Calculated properties

MgCo6SbAs3 (P-6m2) by r²SCAN → ΔE_hull 163 meV/atom, cohesive energy 3.81 eV/atom, total density of states (TDOS) at EF 0.39 per eV per atom, unrenormalised electronic heat capacity coefficient 10.1 mJ/(mol K²), mass density 7.95 g cm⁻³, ΔEf with SOC -0.065 eV/atom
MgCoIrSn (#216) by r²SCAN → ΔE_hull 82 meV/atom, cohesive energy 4.43 eV/atom, total density of states (TDOS) at EF 0.25 per eV per atom, unrenormalised electronic heat capacity coefficient 2.32 mJ/(mol K²), mass density 10.71 g cm⁻³, ΔEf with SOC -0.208 eV/atom
Ba4Zn2In (#166) by r²SCAN → ΔE_hull 73 meV/atom, cohesive energy 2.16 eV/atom, total density of states (TDOS) at EF 0.81 per eV per atom, unrenormalised electronic heat capacity coefficient 13.30 mJ/(mol K²), mass density 4.64 g cm⁻³
Ba3Pt4Bi4 (#71) by r2SCAN+rVV10 → ΔE_hull 37 meV/atom, cohesive energy 4.51 eV/atom, total density of states (TDOS) at EF 0.39 per eV per atom, unrenormalised electronic heat capacity coefficient 10.2 mJ/(mol K²), mass density 10.63 g cm⁻³, ΔEf with SOC -0.687 eV/atom